With DFT-r2SCAN, we obtain for Cs2CdV2O6Cl2 (Cm) a max. EO coefficient rij of 3.64 pm/V, a largest product of the cubed refractive index and the Pockels coefficient of 20.7 pm/V and a maximum electro-optic figure of merit n³r/ε (ε along the field) of 2.21 pm/V.
Calculations on w-BAs with DFT-r2SCAN yield a max. EO coefficient rij of 0.25 pm/V, a largest product of the cubed refractive index and the Pockels coefficient of 7.27 pm/V and a maximum electro-optic figure of merit n³r/ε (ε along the field) of 0.76 pm/V.
Calculations on BaBr2F8 (I-4) with DFT-r2SCAN yield a max. EO coefficient rij of 2.59 pm/V, a largest product of the cubed refractive index and the Pockels coefficient of 10.2 pm/V and a maximum electro-optic figure of merit n³r/ε (ε along the field) of 1.13 pm/V.
Calculations on Na2PdSe2 (Cmc2_1) with DFT-r2SCAN yield a max. EO coefficient rij of 4.07 pm/V, a largest product of the cubed refractive index and the Pockels coefficient of 99.0 pm/V and a maximum electro-optic figure of merit n³r/ε (ε along the field) of 6.00 pm/V.
Calculations on Sr2MgZrS5 (Cmc2_1) with DFT-r2SCAN yield a max. EO coefficient rij of 4.93 pm/V, a largest product of the cubed refractive index and the Pockels coefficient of 62.8 pm/V and a maximum electro-optic figure of merit n³r/ε (ε along the field) of 2.15 pm/V.
Calculations on Ga2TeS2 (I4_1md) with r²SCAN and r²SCAN+rVV10 yield a max. EO coefficient rij of 1.50 pm/V, a largest product of the cubed refractive index and the Pockels coefficient of 20.8 pm/V and a maximum electro-optic figure of merit n³r/ε (ε along the field) of 2.82 pm/V.
Calculations on Ag2MgSnS4 (P-42m) with DFT-r2SCAN yield a max. EO coefficient rij of 1.34 pm/V, a largest product of the cubed refractive index and the Pockels coefficient of 20.0 pm/V and a maximum electro-optic figure of merit n³r/ε (ε along the field) of 2.34 pm/V.
With r²SCAN+rVV10, we obtain for Cs3Bi2Cl9 (P-3m1) a max. EO coefficient rij of 0.00 pm/V, a largest product of the cubed refractive index and the Pockels coefficient of 0.00 pm/V and a maximum electro-optic figure of merit n³r/ε (ε along the field) of 0.00 pm/V.
With r²SCAN and r²SCAN+rVV10, we obtain for ordered Mg0.25Cd0.75Te (I-42m) a max. EO coefficient rij of 5.32 pm/V, a largest product of the cubed refractive index and the Pockels coefficient of 91.6 pm/V and a maximum electro-optic figure of merit n³r/ε (ε along the field) of 9.68 pm/V.
Calculations on ZnBe2S3 (Fdd2) with DFT-r2SCAN yield a max. EO coefficient rij of 0.54 pm/V, a largest product of the cubed refractive index and the Pockels coefficient of 6.28 pm/V and a maximum electro-optic figure of merit n³r/ε (ε along the field) of 0.81 pm/V.
With DFT-r2SCAN, we obtain for Zn2GeSiAs4 (I-4) a max. EO coefficient rij of 3.80 pm/V, a largest product of the cubed refractive index and the Pockels coefficient of 161 pm/V and a maximum electro-optic figure of merit n³r/ε (ε along the field) of 11.7 pm/V.
Calculations on SnSb2Se5 (P1) with r²SCAN and r²SCAN+rVV10 yield a max. EO coefficient rij of 13.4 pm/V, a largest product of the cubed refractive index and the Pockels coefficient of 201 pm/V and a maximum electro-optic figure of merit n³r/ε (ε along the field) of 24.6 pm/V.